First-principles data

Task: estimate the ab initio molecular dynamics (r2SCAN, at a learned potential's melting point) result for MgAu3Al5 (Imm2) (temperature: melting, phases: both) (remark: with its light atoms made heavier).
Answer: atom-averaged self-diffusivity of the melt at the predicted melting point from first-principles molecular dynamics 1.9 10⁻⁵ cm²/s